Computed values

With DFT-PBEsol, we obtain for BaCaZn (C2/m) a unit cell volume (12 atoms) of 438.7 Å³.
With MACE-MPA-0 (machine-learned potential), we obtain for Na₂Sb₂Th (P3̄m1) a unit cell volume of 159.3 Å³ and a number of atoms in the cell of 5.
With DFT-PBE, we obtain for CsLiOS (P3m1) a volume of the unit cell of 209.4 Å³ and a number of formula units Z of 2.
Calculations on AgCuLu₂Se₄ (P2/m) with r²SCAN+rVV10 yield a cell volume V of 358.2 Å³ and a number of formula units Z of 2.